At the r2SCAN level, C40 niobium disilicide (P6222, hexagonal) shows a cell volume (Z = 3) of 131.0 Å³.
At the PBEsol level, Ni1 Pt1 Rh6 (Cmmm, orthorhombic) shows a cell volume (Z = 2) of 214.0 Å³.
According to PBE+D3(BJ), Re1 Se1 Te3 W1 (Pm, monoclinic) has a cell volume of 280.7 Å³, a number of formula units Z of 2 and a volume per atom of 23.39 Å³.
At the HSE06 level, Cl5 Cs2 O1 Ta1 (I4mm, tetragonal) shows a cell volume of 571.5 Å³ and a number of atoms in the cell of 18.
According to r2SCAN, In1 Mg3 Sn4 (Pmmm, orthorhombic) has a cell volume of 193.8 Å³ and a number of atoms in the cell of 8.
According to LDA, Ga3 Pd1 Sr1 (Cmcm, orthorhombic) has a cell volume (20 atoms) of 379.8 Å³.
At the r2SCAN level, Bi1 La1 Rh1 (Pnma, orthorhombic) shows a cell volume (Z = 4) of 296.8 Å³ and a volume per atom of 24.73 Å³.
According to r2SCAN, Bi1 O4 Zr1 (Cmmm, orthorhombic) has a cell volume of 168.8 Å³ and a number of atoms in the cell of 12.
At the HSE12 level, AuSn2 (I4/mcm) shows a cell volume of 283.9 Å³ and a number of atoms in the cell of 12.
According to revPBE, rock salt barium telluride has a cell volume (Z = 4) of 362.9 Å³.
According to r2SCAN, VMnCo4Si2 (R-3m) has a cell volume (hexagonal axes, Z = 3) of 265.7 Å³.
According to r2SCAN+rVV10, Hf2Ga3 (Cmcm) has a cell volume (Z = 4) of 350.2 Å³.
At the r2SCAN level, Cl1 Cu1 Mg1 P1 (P4/mmm, tetragonal) shows a cell volume (Z = 1) of 69.35 Å³ and a volume per atom of 17.34 Å³.
At the MACE-MPA-0 (machine-learned potential) level, lutetium niobate (Cmmm, orthorhombic) shows a cell volume (Z = 2) of 157.2 Å³ and a volume per atom of 13.10 Å³.
According to LDA, Al3 As4 B1 (P-43m, cubic) has a cell volume (Z = 1) of 158.7 Å³.
At the r2SCAN+rVV10 level, Ge2Se3 (Cmcm) shows a cell volume (Z = 4) of 558.4 Å³.